Calculated properties

half-Heusler AuBiCa; r2SCAN; highest phonon energy ħω_max 24 meV
Ca2P3Pt4 (I-4m2); PBEsol with spin–orbit coupling; highest phonon energy ħω_max 54 meV
In3MgSr (I-4m2); r2SCAN; highest phonon energy ħω_max 27 meV
La3Al (Pm-3m); r2SCAN; highest phonon energy ħω_max 23 meV
LaRuSi (P4/nmm); r2SCAN; highest phonon energy ħω_max 45 meV
beta-zirconium monosilicide; r2SCAN; highest phonon energy ħω_max 52 meV
ScRuGa3 (Pm-3m); r2SCAN; highest phonon energy ħω_max 36 meV
ZrAuGa (P-6m2); PBEsol with spin–orbit coupling; highest phonon energy ħω_max 31 meV